Calculated properties

Mn6Sc2O9 [P-31m] was studied in HSE06 hybrid DFT, where its volume of the conventional unit cell equals 194.1 Å³, its number of atoms in the cell equals 17 and its volume per atom equals 11.42 Å³.
Within r2SCAN meta-GGA, alpha-Pt12Si5 is found to have a volume of the conventional unit cell (68 atoms) of 1008 Å³ and a volume per atom of 14.82 Å³.
Na4AgCu3F12 [Im-3, #204] was studied in r2SCAN+U, where its volume of the conventional unit cell (Z = 2) equals 504.0 Å³ and its volume per atom equals 12.60 Å³.
Within SevenNet-0 (machine-learned potential), CsKNO8Br [I-4m2, #119] is found to have a volume of the conventional unit cell of 431.7 Å³ and a number of atoms in the cell of 24.